Simulation summary

At the r2SCAN with spin–orbit coupling level, MgSnP2 [I-42d] shows an undoped conductivity σ divided by scattering time τ at 900 K of 0.00011 ×10¹⁸ per Ω m s. According to r2SCAN, Cu3Mg3Y [P63/m, No. 176] has a ⟨V_Bader⟩(Y) of 16.2 Å³, a ⟨V_Bader⟩(Mg) of 9.0 Å³ and a ⟨V_Bader⟩(Cu) of 28.7 Å³. According to r2SCAN+U, CuCoFeF6 [P42nm] (at 300 K) has a median mean free path of heat-carrying phonons of 5.9 nm, a median velocity of the phonons responsible for heat conduction of 2.6 km/s and a thermal-conductivity-weighted median phonon lifetime of 1.9 ps. According to r2SCAN, ordered CuIn0.5Ga0.5S2 [I-4, No. 82] has an enthalpy of formation of -0.7 eV atom⁻¹. According to r2SCAN, MnMoPt2 [P4/mmm, No. 123] has an Im ε_inter at ħω = 3 eV of 27 and an Im ε_inter at ħω = 5 eV of 8.4. According to HSE06, Ag2FrRbTe2 [P-3m1, No. 164] has a minimum optical phonon frequency ω_min at the Γ point (imaginary modes negative) of 33.14 1/cm. According to r2SCAN, ordered Ta0.0625Nb0.9375 [Cmmm, No. 65] has an optical absorption per unit volume of a small spherical particle in water between 400 and 700 nm of 13 μm²/μm³ and an optical absorption per unit volume of a small spherical particle in water between 700 and 1350 nm of 4.6 μm²/μm³. According to r2SCAN+rVV10, BiCuSe2 [P3m1, No. 156] has a mass per unit volume of 7.44 g/cm3, a decomposition energy (negative if stable) of 106 meV atom⁻¹, a cohesive energy of 3.25 eV atom⁻¹ and a total DOS at the Fermi energy of 0.23 per eV per atom.